compound; symmetry; case; method; result
Er2HoLi3Se6; C2/m; -; r2SCAN; conduction-band effective mass 0.44 m₀
monolayer Mo0.5W0.5S2 stacked on monolayer MoSSe; -; -; r²SCAN+rVV10 with HSE06 band edges; conduction band lineup (top layer measured from the bottom layer) -0.340 eV
Na(C2H5O2N)(NO3); Cc; -; r2SCAN; "V_zz(Na) -0.72 ×10²¹ V/m²; asymmetry parameter η of the Na EFG tensor 0.98; Na quadrupolar coupling constant C_Q (absolute value) 1.80 MHz; frequency of the uppermost Na NQR line 1.03 MHz"
half-Heusler TaCoSn; F-43m; (311) surface, ending in half a plane of Sn over Ta and, on the other side, ending in half a plane of Sn over Co; r2SCAN; "mean surface energy γ 2.65 J/m²; average tensile surface stress (τ_11 + τ_22)/2 1.6 N/m"